According to DFT (r2SCAN), La3Zn2Ga9 in Immm has an E above hull of 61 meV atom⁻¹, an atomization energy per atom of 3.43 eV atom⁻¹, a N(EF) of 0.31 per eV per atom, a band-structure Sommerfeld coefficient γ_band of 10.1 mJ/(mol K²) and a density of 6.90 g/cc. According to DFT (r2SCAN), Cr2Pd8Cu in C2/m has an E above hull of 24 meV atom⁻¹, an atomization energy per atom of 4.09 eV atom⁻¹, a N(EF) of 0.95 per eV per atom, a band-structure Sommerfeld coefficient γ_band of 24.6 mJ/(mol K²) and a density of 10.61 g/cc. According to r2SCAN+rVV10, Rb3TlPu3Se8 in R-3m has an E above hull of 54 meV atom⁻¹, an atomization energy per atom of 3.97 eV atom⁻¹, a N(EF) of 0.64 per eV per atom, a band-structure Sommerfeld coefficient γ_band of 22.5 mJ/(mol K²), a density of 6.18 g/cc and a formation energy E_f calculated with spin–orbit coupling (SOC) of -1.462 eV atom⁻¹. According to DFT (r2SCAN), Sc4Cu2In5 in P2/m has an E above hull of 20 meV atom⁻¹, an atomization energy per atom of 3.71 eV atom⁻¹, a N(EF) of 0.49 per eV per atom, a band-structure Sommerfeld coefficient γ_band of 12.6 mJ/(mol K²) and a density of 6.41 g/cc. According to DFT (r2SCAN), CaAg5Ga7 in Imm2 has an E above hull of 72 meV atom⁻¹, an atomization energy per atom of 2.89 eV atom⁻¹, a N(EF) of 0.27 per eV per atom, a band-structure Sommerfeld coefficient γ_band of 8.2 mJ/(mol K²) and a density of 7.50 g/cc. According to DFT (r2SCAN), Cu9Al2Ge in P4/mmm has an E above hull of 21 meV atom⁻¹, an atomization energy per atom of 3.96 eV atom⁻¹, a N(EF) of 0.27 per eV per atom, a band-structure Sommerfeld coefficient γ_band of 7.6 mJ/(mol K²) and a density of 7.95 g/cc. According to DFT (r2SCAN), Cu3MgCr8Se16 in R3m has an E above hull of 9 meV atom⁻¹, an atomization energy per atom of 3.70 eV atom⁻¹, a N(EF) of 0.36 per eV per atom, a band-structure Sommerfeld coefficient γ_band of 23.5 mJ/(mol K²) and a density of 5.49 g/cc. At the DFT (r2SCAN) level, ScTi3Ir4 in P4/mmm shows an E above hull of 47 meV atom⁻¹, an atomization energy per atom of 6.77 eV atom⁻¹, a N(EF) of 0.85 per eV per atom, a band-structure Sommerfeld coefficient γ_band of 16.00 mJ/(mol K²), a density of 12.96 g/cc and a formation energy E_f calculated with spin–orbit coupling (SOC) of -0.943 eV atom⁻¹.